Computed values

compound, space group, case, measured, method, remark, result
wurtzite ZnO, P63mc, N on O's site next to Na on Zn's site, -, r²SCAN, the host may rearrange around N_O(+3); a level of Na_Zn may be missing, "pairing energy (N(O)[3+] + Na(Zn)[−] ⇌ (N(O)-Na(Zn))[2+], > 0 is attractive) 1.98 eV"
Pd4Te3Se2, C2/m, -, -, r²SCAN, -, average partial charge on palladium by Bader partitioning 0.01 e; average partial charge on tellurium by Bader partitioning 0.22 e; average partial charge on selenium by Bader partitioning -0.34 e
Rh2(SeO3)3, "P63/m, hexagonal", T/K = 600, -, r²SCAN, -, lattice component of thermal conductivity (κ_l) 3.3 W/mK; lattice thermal conductivity κ_pure of isotopically pure material 3.3 W/mK; κ_lat (grain size 100 nm) 2.3 W/mK; phonon thermal diffusivity D_ph 1.2 mm²/s; isochoric heat capacity per unit volume 2.66 MJ/(m³ K); heat-capacity-weighted mean anharmonic linewidth relative to frequency (%) 4.2
Ir2ZrSi, "Pnma, orthorhombic", (101)-oriented surface, -, r²SCAN, -, surface energy 2.2 J/m²
IrPS, "P213, cubic", -, "IrPS (pyrite type): density 9.4 g/cm³ (298 K, X-ray density)", r²SCAN, -, elastic shear modulus 139 GPa; elastic modulus (E) 341 GPa; Poisson's coefficient ν 0.22; crystallographic density D_x 9.31 g cm⁻³; modulus of hydrostatic compression 204 GPa; universal anisotropy index A^U 0.34
Pt2GaCrO8, "Cmmm, orthorhombic", T/K = 600, -, r²SCAN, -, ω at 50% κ_ph accumulation (100 nm grains) 116 cm^-1; ω at 90% κ_ph accumulation (100 nm grains) 236 cm^-1
orthorhombic SiS2, "Ibam, orthorhombic", hole-type charge carriers, -, r2SCAN with spin–orbit coupling, -, Seebeck coefficient at 900 K and a carrier concentration of 1e+18 cm⁻³ 754 μV/K; Seebeck coefficient at 900 K and a carrier concentration of 1e+19 cm⁻³ 555 μV/K; Seebeck coefficient at 900 K and a carrier concentration of 1e+20 cm⁻³ 357 μV/K; Seebeck coefficient at 900 K and a carrier concentration of 1e+21 cm⁻³ 162 μV/K
RbKReF6, "P-31c, trigonal", -, -, r²SCAN, -, E_hull 45 meV/atom; cohesive energy of the solid 4.34 eV atom⁻¹; crystallographic density D_x 4.41 g cm⁻³; energy of formation including the spin-orbit interaction -2.727 eV atom⁻¹
wurtzite CdO, -, electron transport, -, r2SCAN with spin–orbit coupling, "The undoped crystal's own electrons and holes change the coefficient by 10 μV/K or more up to 10¹⁸ per cm³ at 600 K and up to 10¹⁹ at 900 K, and the second set's often at heavier doping and lower temperature too. Those values hang on the gap, and on giving electrons and holes the same relaxation time. r2SCAN usually makes a gap too narrow. HSE06 gives these bands a gap of 1.10 eV", largest ratio of power factor to scattering time at 300 K 0.89 ×10¹⁰ W/(m K² s); largest ratio of power factor to scattering time at 600 K 2.8 ×10¹⁰ W/(m K² s); largest ratio of power factor to scattering time at 900 K 5.8 ×10¹⁰ W/(m K² s)
amorphous zirconium hafnium aluminum oxide (Zr0.36Hf0.35Al0.29O1.855), -, -, -, r2SCAN+rVV10, a learned potential made the glass; this method failed its lab check; its conductivities tend to be low, "thermal conductivity (Allen-Feldman, 300 K) 0.933 W/mK; thermal diffusivity (300 K) 0.365 mm²/s"
MgZn2BeO4, "I-42m, tetragonal", T/K = 300, -, r²SCAN, -, lattice component of thermal conductivity (κ_l) 29 W/mK; lattice thermal conductivity κ_pure of isotopically pure material 31 W/mK; κ_lat (grain size 100 nm) 15 W/mK; phonon thermal diffusivity D_ph 10 mm²/s; isochoric heat capacity per unit volume 2.87 MJ/(m³ K); heat-capacity-weighted mean anharmonic linewidth relative to frequency (%) 0.72
YIrAl5, P4/mmm, -, -, r²SCAN, -, ω_p 4.7 eV; rms Fermi velocity 0.81 ×10⁶ m/s; ω_log 21 meV; λ-weighted rms phonon frequency √⟨ω²⟩ 26 meV; λ⟨ω²⟩ 170 meV²; median phonon energy weighted by α²F(ω)/ω 22 meV
Mg2Pt2Al, "Immm, orthorhombic", -, -, r²SCAN, -, N(E_F) 0.29 per eV per atom
Mg2C3, Pnnm, "Cd substituting for Mg, 1 in 16", -, DFT-LDA, -, theoretical largest energy gap near the Fermi level 1.494 eV; theoretical energy gap between occupied and unoccupied states 1.494 eV
W2TaAl3, "Cmmm, orthorhombic", -, -, GGA-PBEsol, -, lowest q = 0 optical phonon frequency ν_opt (minus sign if imaginary) 82.65 cm^-1
Hf3Cu, P4/mmm, -, -, r²SCAN, -, elastic constant C11 200 GPa; elastic constant C12 63.4 GPa; elastic constant C13 95.0 GPa; elastic constant C33 166 GPa; elastic constant C44 60.7 GPa; elastic constant C66 51.6 GPa